DFT results

Task: estimate the PET-OMat-S (machine-learned potential) result for VTa$_2$O$_6$ (No. 136) (remark: not the ground state).
Answer: unit cell volume 216.6 Å³ and number of formula units Z 2

Task: estimate the GFN1-xTB (tight binding) result for AlGaP$_2$ (No. 156).
Answer: unit-cell volume 87.69 Å³ and number of formula units Z 1

Q: What does PBE+D3 give for BiPb (No. 221)?
A: The unit cell volume (2 atoms) is 63.93 Å³ and the volume per atom is 31.97 Å³.

Task: estimate the r2SCAN+rVV10 result for strontium peroxide (No. 15).
Answer: conventional cell volume (Z = 4) 175.2 Å³ and volume per atom 14.60 Å³

Q: What does r²SCAN give for Np$_2$ONS (No. 156)?
A: The unit cell volume is 87.40 Å³ and the number of atoms in the cell is 5.

Q: What does PET-MAD-S 1.6 (machine-learned potential) give for Ga$_2$AgPSe$_2$ (No. 119)?
A: The unit cell volume is 278.9 Å³ and the number of atoms in the cell is 12.

Q: What does r²SCAN give for AlCu$_6$O$_8$ (No. 71)?
A: The conventional cell volume (30 atoms) is 360.0 Å³.

Q: What does r²SCAN give for Pd$_3$Ni (No. 194)?
A: The unit cell volume is 113.5 Å³ and the number of atoms in the cell is 8.

Q: What does r²SCAN give for Be$_8$Re$_3$Ta (No. 156)?
A: The volume of the unit cell is 121.2 Å³, the number of formula units Z is 1 and the volume per atom is 10.10 Å³.

Q: What does r²SCAN give for CuTlPS$_3$ (No. 14)?
A: The volume of the unit cell is 550.3 Å³, the number of formula units Z is 4 and the volume per atom is 22.93 Å³.

Task: estimate the r2SCAN+D3(BJ) result for SnPbP$_2$ (No. 156).
Answer: unit cell volume (4 atoms) 122.1 Å³

Task: estimate the GGA-PBE result for In$_8$AuSb (No. 21).
Answer: volume of the unit cell 551.2 Å³, number of formula units Z 2 and volume per atom 27.56 Å³

Task: estimate the r²SCAN result for cubic boron nitride.
Answer: unit cell volume 47.18 Å³, number of formula units Z 4 and volume per atom 5.897 Å³

Task: estimate the r²SCAN result for L12 Co$_3$Ta.
Answer: unit cell volume 47.40 Å³, number of formula units Z 1 and volume per atom 11.85 Å³

Q: What does LDA give for Ta4AuC2P (P-6m2)?
A: The volume of the unit cell (Z = 1) is 109.1 Å³.

Task: estimate the GFN1-xTB (tight binding) result for Sn3Si2Ge11 (Pm).
Answer: volume of the conventional unit cell 407.8 Å³ and number of atoms in the cell 16

Q: What does r2SCAN+U give for MnPdPt2O6 (Cmmm)?
A: The cell volume (20 atoms) is 227.4 Å³.

Task: estimate the GGA-PBEsol result for Al$_5$Ga$_3$P$_8$ (No. 160).
Answer: unit-cell volume (hexagonal axes) 976.3 Å³ and number of formula units Z 3

Task: estimate the r2SCAN+D3(BJ) result for NbSe$_2$H (No. 160).
Answer: volume of the conventional unit cell (hexagonal axes) 201.4 Å³ and number of atoms in the cell 12

Task: estimate the r2SCAN+rVV10 result for CaTe2Br (Cmcm).
Answer: conventional cell volume (Z = 4) 474.4 Å³

Q: What does rev-vdW-DF2 give for rhombohedral antimony (No. 166)?
A: The cell volume V (hexagonal axes, 6 atoms) is 187.8 Å³.

Q: What does r2SCAN+SOC give for Ti$_4$Hf$_2$C$_3$N (No. 5)?
A: The unit-cell volume (20 atoms) is 258.8 Å³ and the volume per atom is 12.94 Å³.

Task: estimate the r²SCAN result for ReNi2 (Immm).
Answer: unit cell volume (Z = 2) 70.62 Å³

Task: estimate the RPBE result for ordered Zr$_{0.5}$Hf$_{0.5}$O$_2$ (No. 26).
Answer: volume of the conventional unit cell (12 atoms) 259.0 Å³

Q: What does r²SCAN give for Cr$_3$LiN$_4$ (No. 194)?
A: The cell volume V is 127.7 Å³, the number of formula units Z is 2 and the volume per atom is 7.980 Å³.

Q: What does r²SCAN give for CoNdSi$_3$ (No. 107)?
A: The unit cell volume is 162.2 Å³ and the number of atoms in the cell is 10.

Task: estimate the MS2 result for BAl$_2$AsSb$_2$ (No. 156).
Answer: unit cell volume 140.4 Å³ and number of atoms in the cell 6

Task: estimate the MACE-MPA-0 (machine-learned potential) result for BiCdAg (No. 12) (remark: doubtful: it relaxed to a cell whose proportions differ from the given one's by over 8%).
Answer: volume of the unit cell (12 atoms) 314.5 Å³ and volume per atom 26.21 Å³

Task: estimate the GGA-PBEsol result for Nb$_2$Ta$_2$CN (No. 156).
Answer: unit cell volume 81.02 Å³, number of formula units Z 1 and volume per atom 13.50 Å³

Q: What does GGA-PBE give for Ba2ZrTiO6 (Pmm2)?
A: The unit-cell volume is 142.7 Å³ and the number of formula units Z is 1.

Task: estimate the MACE-MPA-0 (machine-learned potential) result for PdMg$_4$O$_6$ (No. 167).
Answer: unit cell volume (hexagonal axes, 66 atoms) 734.7 Å³

Task: estimate the revPBE result for fluorite-type lanthanum dihydride (No. 225).
Answer: unit-cell volume 184.6 Å³, number of atoms in the cell 12 and volume per atom 15.38 Å³